Computed values

orthorhombic C4V3Zr [Pmmm, no. 47] by PET-OMat-S (machine-learned potential) => Hill-averaged shear modulus GH 162.9 GPa, Young's modulus E in the Hill approximation 403.7 GPa, ν (Hill average) 0.239, polycrystalline longitudinal elastic wave velocity vl 8.869 km s⁻¹, transverse wave speed cT in a polycrystalline solid 5.195 km s⁻¹, Debye temperature derived from elastic moduli 794.8 K
monoclinic Ag2MnSSe3Si [Cm, no. 8] by PBEsol => Hill-averaged shear modulus GH 15.31 GPa, Young's modulus E in the Hill approximation 42.41 GPa, maximum local spin moment 4.166 μB, ν (Hill average) 0.385, polycrystalline longitudinal elastic wave velocity vl 3.999 km s⁻¹, transverse wave speed cT in a polycrystalline solid 1.728 km s⁻¹